DFT results

We ran DFT (r2SCAN) on CoNiW₂P₄ in P3̄m1, no. 164 (+1.5% shear, axes [0001] and [11̄00]) and found that its mean distance to the closest neighbouring atom is 2.305 Å, its shortest Co nearest-neighbour distance is 2.242 Å and its maximum distance from Co to its first-shell neighbors is 2.263 Å. When zinc-blende GaN in F4̄3m, no. 216 (+2.4% shear, axes [110] and [001]) is calculated with DFT (r2SCAN), the mean distance to the closest neighbouring atom is 1.942 Å, the shortest Ga nearest-neighbour distance is 1.942 Å and the maximum distance from Ga to its first-shell neighbors is 1.961 Å.